r²SCAN run on Y4ScAu5 [P4/mmm] finished: volume of the unit cell (Z = 1) = 222.9 Å³, volume per atom = 22.29 Å³
r2SCAN+U run on tetragonal YCu₂O₄ [I4₁/a, #88] finished: volume of the unit cell (Z = 4) = 304.9 Å³, volume per atom = 10.89 Å³
r²SCAN run on tetragonal Li₂MgOF₂ [I4/mmm, #139] finished: volume of the unit cell (Z = 6) = 307.8 Å³
r²SCAN run on orthorhombic Sn₂IF₃ [C222₁, #20] finished: volume of the unit cell (24 atoms) = 562.1 Å³
PBE+D3(BJ) run on orthorhombic NbWS₃Te [Pmm2, #25] finished: volume of the unit cell = 235.2 Å³, number of atoms in the cell = 12, volume per atom = 19.60 Å³
r²SCAN run on cubic Zr (zirconium) [Fm3̄m, #225] finished: volume of the unit cell (4 atoms) = 93.53 Å³, volume per atom = 23.38 Å³
r²SCAN run on monoclinic AmMoO₆ [P2₁/c, #14] finished: volume of the unit cell (32 atoms) = 555.2 Å³, volume per atom = 17.35 Å³
PET-MAD-S 1.6 (machine-learned potential) run on monoclinic PbHfO₃ (lead hafnate) [P2₁/m, #11] finished: volume of the unit cell (Z = 2) = 150.2 Å³
r2SCAN+rVV10 run on monoclinic K₂PtF₄ [C2/m, #12] finished: volume of the unit cell = 233.9 Å³, number of formula units Z = 2, volume per atom = 16.71 Å³
MS2 run on MnBr2 [P-3m1] finished: volume of the unit cell (Z = 1) = 85.26 Å³
r2SCAN+U run on In2MoO5 [Pnma] finished: volume of the unit cell = 397.4 Å³, number of formula units Z = 4
r2SCAN+SOC run on SnSi4C5 [Imm2] finished: volume of the unit cell = 226.2 Å³, number of atoms in the cell = 20
GGA-PBEsol run on AgInS2 [Pmm2] finished: volume of the unit cell = 95.25 Å³, number of atoms in the cell = 4
HSEsol run on rhombohedral Sc₂N [R3̄m, #166] finished: volume of the unit cell (hexagonal axes, 9 atoms) = 139.4 Å³
r2SCANh run on cubic In₃₁SiN₃₂ [Pm3̄m, #221] finished: volume of the unit cell = 794.2 Å³, number of atoms in the cell = 64
RPBE run on monoclinic HfNbV₂O₈ [P2, #3] finished: volume of the unit cell (12 atoms) = 153.8 Å³, volume per atom = 12.81 Å³
WC run on monoclinic Sr₂Mg₂Pt₂Si₃Ge [C2, #5] finished: volume of the unit cell = 391.0 Å³, number of formula units Z = 2
PET-OMat-S (machine-learned potential) run on tetragonal ScPd₆Te [P4/mmm, #123] finished: volume of the unit cell = 132.4 Å³, number of atoms in the cell = 8
LDA run on rhombohedral Y₂Sc₅N₇ [R3̄m, #166] finished: volume of the unit cell (hexagonal axes) = 494.5 Å³, number of formula units Z = 3
rVV10 run on triclinic VMnS₄ [P1̄, #2] (remark: doubtful) finished: volume of the unit cell (6 atoms) = 107.2 Å³
r²SCAN run on hexagonal LiAgGa [P6₃/mmc, #194] finished: volume of the unit cell = 98.10 Å³, number of formula units Z = 2, volume per atom = 16.35 Å³
PET-OMat-S (machine-learned potential) run on Na2LaYTe2S2 [P2/m] finished: volume of the unit cell = 238.9 Å³, number of atoms in the cell = 8, volume per atom = 29.86 Å³
GGA-PBEsol run on orthorhombic In₃PSb₂ [Imm2, #44] finished: volume of the unit cell (12 atoms) = 375.1 Å³
r²SCAN run on hexagonal AlInO₃ [P6₃/mmc, #194] finished: volume of the unit cell = 118.5 Å³, number of atoms in the cell = 10
GGA-PBE run on LaReC [P42/mmc] finished: volume of the unit cell (Z = 2) = 116.5 Å³
r²SCAN run on trigonal Cs₂LiRuH₆ [P3̄m1, #164] finished: volume of the unit cell = 172.1 Å³, number of atoms in the cell = 10
r²SCAN run on tetragonal ZrPt₅Si [P4/mmm, #123] finished: volume of the unit cell (Z = 1) = 111.4 Å³
LDA run on cubic Y₃₁TiAg₃₂ [Im3̄m, #229] finished: volume of the unit cell = 2812 Å³, number of formula units Z = 2
r²SCAN run on vacancy-ordered double perovskite Rb2TeBr6 [Fm-3m] finished: volume of the unit cell = 1281 Å³, number of formula units Z = 4
GGA-PBEsol run on tetragonal Sc₂TiIrPt₂ [P4mm, #99] finished: volume of the unit cell (6 atoms) = 98.04 Å³
AM05 run on tetragonal SrAl₂ZrO₆ [P4/mmm, #123] finished: volume of the unit cell (Z = 1) = 100.1 Å³
PET-OMAD-S (machine-learned potential) run on Al2O3 [R-3] finished: volume of the unit cell (hexagonal axes, 30 atoms) = 270.7 Å³